DFT results

InSn₃Te₄ (Pm-3m, cubic) | PBE | formation enthalpy: -0.28 eV atom⁻¹
U₃N₂Po₂ (I4/mmm, tetragonal) | PBE | formation enthalpy: -0.88 eV atom⁻¹
Ag₂GeS₃ (Cmc2₁, orthorhombic) | r2SCAN | formation enthalpy: -0.30 eV atom⁻¹ [observed: formation enthalpy -198 kJ/mol (298 K, EMF)]
Zr₂HfC₃ (I4/mmm, tetragonal) | optB88-vdW (remark: doubtful: it includes the strain energy of another functional's geometry) | formation enthalpy: -1.07 eV atom⁻¹
ScSbO₃ (R3m, rhombohedral) | r2SCAN | formation enthalpy: -2.62 eV atom⁻¹
Ba₂H₃I (P-3m1, trigonal) | r2SCAN+rVV10 | formation enthalpy: -1.08 eV atom⁻¹
Na₂PdBr₅ (P1, triclinic) | r2SCAN+rVV10 | formation enthalpy: -1.03 eV atom⁻¹
LiMnP₂O₇ (P2₁, monoclinic) | r2SCAN+U | formation enthalpy: -2.44 eV atom⁻¹
RbMgBi (P4/nmm, tetragonal) | r2SCAN+rVV10 | formation enthalpy: -0.62 eV atom⁻¹
AlInGaAs₃ (Cc, monoclinic) | MACE-MPA-0 (machine-learned potential) | formation enthalpy: -0.35 eV atom⁻¹
Dion–Jacobson phase CsSr₂Nb₃O₁₀ | r2SCAN | formation enthalpy: -3.07 eV atom⁻¹
NaPd₂H (Fd-3m, cubic) | PBEsol | formation enthalpy: -0.15 eV atom⁻¹
Li₂GeSe₂S (Cmc2₁, orthorhombic) | r2SCAN+rVV10 | formation enthalpy: -0.92 eV atom⁻¹
Ti₃Ga₄ (P4/mbm, tetragonal) | r2SCAN | formation enthalpy: -0.34 eV atom⁻¹
HfBr₃ (hafnium tribromide) (P6₃/mcm, hexagonal) | rev-vdW-DF2 | formation enthalpy: -1.31 eV atom⁻¹
Ga₂SiHSe₂ (P-3m1, trigonal) | r2SCAN+rVV10 | formation enthalpy: -0.43 eV atom⁻¹
InGa3TeSe3 (P3m1) | PET-OMat-S+D3(BJ) (machine-learned potential) | formation enthalpy: -0.43 eV atom⁻¹
KLiWO4 (P63) | HSE06 | formation enthalpy: -2.25 eV atom⁻¹
Cs₂PdI₄ (I4/mmm, tetragonal) | r2SCAN+rVV10 | formation enthalpy: -1.11 eV atom⁻¹
NbHSe₂ (R3m, rhombohedral) | r2SCAN+rVV10 | formation enthalpy: -0.88 eV atom⁻¹
Hf₂NbCN₂ (I4mm, tetragonal) | PBEsol | formation enthalpy: -1.46 eV atom⁻¹
Li₅CuO₃ (Imm2, orthorhombic) | r2SCANh | formation enthalpy: -1.64 eV atom⁻¹
ScInGaN₃ (P3m1, trigonal) | PBE (remark: doubtful: it includes the strain energy of another functional's geometry) | formation enthalpy: -0.48 eV atom⁻¹
KBa2Pt (P3m1) | r2SCAN+rVV10 | formation enthalpy: -0.47 eV atom⁻¹